tetragonal GeIr4Si3Y2 [P-4m2] by r2SCAN meta-GGA => shear modulus μ 69.3 GPa, tensile modulus 185 GPa, Poisson's ratio ν 0.34, density ρ 10.9 g cm⁻³, hydrostatic bulk modulus 190 GPa, universal anisotropy index A^U 0.02
orthorhombic Ca2IrN2Pt [Pmmm] by r2SCAN meta-GGA => shear modulus μ 56.2 GPa, tensile modulus 146 GPa, Poisson's ratio ν 0.30, density ρ 8.20 g cm⁻³, hydrostatic bulk modulus 102 GPa, universal anisotropy index A^U 3.9
tetragonal C8H24MnN2Se10Sn4 [I-4] by r2SCAN+rVV10 => shear modulus μ 7.4 GPa, tensile modulus 18.9 GPa, Poisson's ratio ν 0.28, density ρ 3.29 g cm⁻³, hydrostatic bulk modulus 14.5 GPa, universal anisotropy index A^U 1.1
Ni5Ge [Cmmm] by r2SCAN meta-GGA => shear modulus μ 88.5 GPa, tensile modulus 233 GPa, Poisson's ratio ν 0.32, density ρ 9.31 g cm⁻³, hydrostatic bulk modulus 210 GPa, universal anisotropy index A^U 0.77